Calculated properties

Q: What does PET-MAD-S 1.6 (machine-learned potential) give for ZrNbSiC in P-6m2?
A: The lowest optical phonon at the zone centre (negative if imaginary) is 100.3 cm⁻¹.

Q: What does PET-OMat-S (machine-learned potential) give for NaLuTe2 in R-3m?
A: The lowest optical phonon at the zone centre (negative if imaginary) is 86.95 cm⁻¹, the mean lattice thermal conductivity at 300 K is 1.418 W/(m K), the lattice thermal conductivity across the c axis at 300 K is 1.715 W/(m K), the lattice thermal conductivity along the c axis at 300 K is 0.824 W/(m K) and the mean lattice thermal conductivity at 300 K with a single isotope of each element is 1.427 W/(m K).

Task: estimate the DFT (PBEsol) result for strontium palladium antimonide (SrPdSb) in P-6m2, hexagonal (+2% strain applied along the [1-100] axis).
Answer: lowest optical phonon at the zone centre (negative if imaginary) 90.26 cm⁻¹

Task: estimate the MACE-MPA-0+D3(BJ) (machine-learned potential) result for cesium sodium iridium oxide (Cs2NaIrO6) in Fm-3m, cubic.
Answer: lowest optical phonon at the zone centre (negative if imaginary) 80.52 cm⁻¹

Q: What does hybrid DFT (HSE06) give for In3AlAsSb3 in P3m1?
A: The lowest optical phonon at the zone centre (negative if imaginary) is 31.42 cm⁻¹.

Task: estimate the DFT (PBEsol) result for intermetallic WCo2Ni in P4/mmm, tetragonal (at the lattice parameters of TiCo2Ni).
Answer: lowest optical phonon at the zone centre (negative if imaginary) 131.5 cm⁻¹

Task: estimate the DFT (PBEsol) result for KNaCdSe2 in I-4m2 (on the lattice of KNaCdTe2).
Answer: lowest optical phonon at the zone centre (negative if imaginary) -42.08 cm⁻¹

Task: estimate the MACE-MPA-0 (machine-learned potential) result for intermetallic Sr2AgZn in P4/mmm, tetragonal.
Answer: lowest optical phonon at the zone centre (negative if imaginary) 56.45 cm⁻¹

Task: estimate the PET-OMat-S (machine-learned potential) result for MgCdBeSnS4 in I-4, tetragonal.
Answer: lowest optical phonon at the zone centre (negative if imaginary) 61.14 cm⁻¹

Q: What does rev-vdW-DF2 give for intermetallic VPd2Au in P4/mmm, tetragonal?
A: The lowest optical phonon at the zone centre (negative if imaginary) is 77.38 cm⁻¹.

Task: estimate the DFT (PBEsol) result for intermetallic Ta4W in R-3m, rhombohedral.
Answer: lowest optical phonon at the zone centre (negative if imaginary) 130.2 cm⁻¹

Q: What does DFT (r2SCAN) give for GaAl2P3 in P3m1 (-3.6% biaxial strain in the (0001) plane)?
A: The lowest optical phonon at the zone centre (negative if imaginary) is 85.66 cm⁻¹, the mean lattice thermal conductivity at 300 K is 55.41 W/(m K), the lattice thermal conductivity across the c axis at 300 K is 62.35 W/(m K), the lattice thermal conductivity along the c axis at 300 K is 41.53 W/(m K) and the mean lattice thermal conductivity at 300 K with a single isotope of each element is 57.16 W/(m K).

Task: estimate the PET-OMat-S (machine-learned potential) result for B6NP5 in Pmm2.
Answer: lowest optical phonon at the zone centre (negative if imaginary) 176.3 cm⁻¹

Task: estimate the SevenNet-l3i5 (machine-learned potential) result for Cd3HgTe4 in Pm.
Answer: lowest optical phonon at the zone centre (negative if imaginary) 20.31 cm⁻¹

Task: estimate the Stillinger-Weber (force field) result for Cd4SSe3 in Pm, monoclinic (-0.8% isotropic strain within the (001) plane).
Answer: lowest optical phonon at the zone centre (negative if imaginary) 76.54 cm⁻¹

Q: What does BEEF-vdW give for Si2CSn in Fmm2, orthorhombic (+1.5% isotropic strain within the (010) plane)?
A: The lowest optical phonon at the zone centre (negative if imaginary) is 140.5 cm⁻¹.